DFT results

When PtZr2 [No. 140] is calculated with r2SCAN, the cell volume V (12 atoms) is 243.6 Å³. When CsKCa2As2 [P4mm] is calculated with PET-OMat-S (machine-learned potential), the cell volume V is 216.7 Å³ and the number of formula units Z is 1. When NaBa2O6Cl [Fm-3m] is calculated with PBE+D3(BJ), the conventional cell volume (40 atoms) is 526.3 Å³. We ran PBEsol on PS3Tl [No. 71] and found that its unit-cell volume (Z = 4) is 471.9 Å³ and its volume per atom is 23.59 Å³. When orthorhombic InS [Pnnm] is calculated with r²SCAN+rVV10, the volume of the conventional unit cell is 189.4 Å³, the number of formula units Z is 4 and the volume per atom is 23.67 Å³. When AgTi3 [I4/mmm] is calculated with PET-OMat-S (machine-learned potential), the conventional cell volume is 137.0 Å³ and the number of formula units Z is 2. When CuHf2 [No. 12] is calculated with PBEsol, the unit cell volume (12 atoms) is 219.0 Å³. We ran PBEsol on RuPdNi2Ge2 [P4mm] and found that its cell volume V is 77.87 Å³ and its number of atoms in the cell is 6. We ran r2SCAN on NbO6VZn [No. 8] and found that its conventional cell volume (18 atoms) is 209.1 Å³. We ran r²SCAN+rVV10 on PdSeTe2Y4 [No. 10] and found that its unit-cell volume (Z = 1) is 213.3 Å³. When KMg3NaO4 [No. 2] is calculated with r2SCAN, the cell volume V (18 atoms) is 243.5 Å³. When FPdS2 [No. 20] is calculated with HSE06, the conventional cell volume is 264.4 Å³, the number of formula units Z is 4 and the volume per atom is 16.52 Å³. We ran r2SCAN on H6IrMgNa [No. 166] and found that its unit cell volume (hexagonal axes) is 485.5 Å³ and its number of atoms in the cell is 54. We ran r²SCAN+rVV10 on GeIrSe [No. 14] and found that its unit cell volume is 214.4 Å³ and its number of formula units Z is 4. We ran WC on B2CoNiY [No. 119] and found that its volume of the conventional unit cell is 114.0 Å³ and its number of formula units Z is 2. When Ag2Au [No. 139] is calculated with LDA, the unit cell volume (Z = 2) is 98.23 Å³. When Al4N3P [No. 221] is calculated with PBEsol, the unit cell volume is 83.24 Å³ and the number of formula units Z is 1. When Bi6MoO12 [R-3] is calculated with r2SCAN, the unit-cell volume (hexagonal axes, 57 atoms) is 877.2 Å³. We ran r2SCAN on Sc2Mg2Zr [I4/mmm] and found that its unit cell volume is 234.6 Å³ and its number of atoms in the cell is 10. When strontium zincate (SrZnO2) [No. 152] is calculated with HSE06, the unit cell volume is 183.0 Å³ and the number of atoms in the cell is 12. When Sr2Ca2P2O [I4/mmm] is calculated with r2SCAN, the volume of the unit cell is 328.7 Å³ and the number of atoms in the cell is 14. We ran PET-OMat-S (machine-learned potential) on GaSe4V [No. 1] and found that its unit cell volume is 517.4 Å³ and its number of atoms in the cell is 24. We ran r2SCAN on B2 TiRu [Pm-3m] and found that its cell volume V is 28.84 Å³, its number of formula units Z is 1 and its volume per atom is 14.42 Å³. When cubic gallium(III) nitride is calculated with PBE, the unit cell volume (8 atoms) is 94.14 Å³.